First-principles data

RhPtZn (space group Cm)
functional: r2SCAN
states at the Fermi level: 0.52 per eV per atom

LaRh2As (space group Cmcm)
functional: r2SCAN
states at the Fermi level: 0.41 per eV per atom

ScCoSn (space group P4/nmm)
functional: r2SCAN
states at the Fermi level: 0.52 per eV per atom

Ti3Ge (space group Cmcm)
functional: r2SCAN
states at the Fermi level: 0.48 per eV per atom

Y5ZrAs6 (space group C2/m)
functional: r2SCAN
states at the Fermi level: 0.18 per eV per atom

Ca3GaAlSn2 (space group Imm2)
functional: r2SCAN
states at the Fermi level: 0.26 per eV per atom

La2ScPt3Al4 (space group P-4m2)
functional: r2SCAN
states at the Fermi level: 0.66 per eV per atom

Pd5Ag2Zn (space group I4/mmm)
functional: r2SCAN
states at the Fermi level: 0.62 per eV per atom

Fe3CoPt4 (space group Pmma)
functional: r2SCAN
states at the Fermi level: 0.62 per eV per atom

Y3Ir2Sn4 (space group C2/m)
functional: r2SCAN
states at the Fermi level: 0.41 per eV per atom

MnPd7 (space group Fm-3m)
functional: r2SCAN
states at the Fermi level: 1.10 per eV per atom

U3Tl2Po6 (space group C2/m)
functional: r2SCAN+rVV10
states at the Fermi level: 0.49 per eV per atom

MgAu6Al5 (space group Cmmm)
functional: r2SCAN
states at the Fermi level: 0.25 per eV per atom

Fe4P3 (space group C2/m)
functional: r2SCAN
states at the Fermi level: 0.34 per eV per atom

Sc4Rh7Sn6 (space group Im-3m)
functional: r2SCAN
states at the Fermi level: 0.45 per eV per atom

ThGeSe (space group I4/mmm)
functional: r2SCAN
states at the Fermi level: 0.16 per eV per atom